Simulation summary

| Compound | Symmetry | Case | Theory | Remark | Formation energy with the Fermi level at midgap [eV] |
|---|---|---|---|---|---|
| Al2MoO6 | P4_2/mnm | H_{i}, under the most favorable growth conditions for the defect | r2SCAN with HSE06 band edges | further charges may be stable | -0.68 |